Calculated properties

## Ba2CaTeO6 (Fm-3m)
r²SCAN results
pressure dependence ∂νi/∂P of the highest-frequency vibration: 7.4 cm-1/GPa
Grueneisen coefficient of the highest-lying vibrational mode: 1.17
minimum phonon Gruneisen parameter with a low-frequency cutoff of 50 cm-1: 0.55
bulk modulus: 118 GPa

## MgZnS2 (Pna21)
r²SCAN results
pressure dependence ∂νi/∂P of the highest-frequency vibration: 7.6 cm-1/GPa
Grueneisen coefficient of the highest-lying vibrational mode: 1.42
minimum phonon Gruneisen parameter with a low-frequency cutoff of 50 cm-1: -1.4
bulk modulus: 68 GPa